Simulation summary

We ran Boltzmann equation in r²SCAN+U on HfW3O8 (P3m1) (temperature: 300, grain: 50) and found that its average lattice thermal conductivity at room temperature from the Boltzmann transport equation with r2SCAN+U is 15.51 W m⁻¹ K⁻¹, its lowest directional κ_L at room temperature (r2SCAN+U, phonon BTE) is 12.03 W m⁻¹ K⁻¹, its ratio of κ_ph along the most conductive direction to that along the least conductive (300 K, Boltzmann equation, r²SCAN+U) is 1.43, its average phonon linewidth-to-frequency ratio at room temperature from the Boltzmann transport equation with r2SCAN+U is 0.77 %, its wave-like tunneling fraction of the lattice thermal conductivity at room temperature from the Boltzmann transport equation with r2SCAN+U is 1.27 % and its κ_l,avg at room temperature and grain size d = 50 nm from r²SCAN+U is 6.3 W m⁻¹ K⁻¹.
We ran Boltzmann equation in r²SCAN+U on BiNiIO6 (P312) (temperature: 300) (remark: without scattering by spins) and found that its average lattice thermal conductivity at room temperature from the Boltzmann transport equation with r2SCAN+U is 5.03 W m⁻¹ K⁻¹, its lattice thermal conductivity along the least conductive direction at room temperature (r2SCAN+U) is 4.83 W m⁻¹ K⁻¹ and its ratio of the largest to the smallest principal lattice thermal conductivity at room temperature in r2SCAN with a Hubbard U correction is 1.06.